| compound | symmetry | functional | result |
|---|---|---|---|
| BaSrAuN | Cmcm, orthorhombic | r2SCAN+rVV10 | rms displacement along one axis at 0 K (Ba) 0.040 Å; rms displacement along one axis at 0 K (Sr) 0.042 Å; rms displacement along one axis at 0 K (Au) 0.045 Å; rms displacement along one axis at 0 K (N) 0.068 Å |
| layered perovskite Rb₂MgF₄ | - | r²SCAN | rms displacement along one axis at 0 K (Rb) 0.047 Å; rms displacement along one axis at 0 K (Mg) 0.051 Å; rms displacement along one axis at 0 K (F) 0.065 Å |
| D024 HfPd₃ | - | r²SCAN | rms displacement along one axis at 0 K (Hf) 0.030 Å; rms displacement along one axis at 0 K (Pd) 0.034 Å |
| BeSeO3·H2O | P212121 | r²SCAN | rms displacement along one axis at 0 K (Be) 0.063 Å; rms displacement along one axis at 0 K (H) 0.132 Å; rms displacement along one axis at 0 K (Se) 0.040 Å; rms displacement along one axis at 0 K (O) 0.064 Å |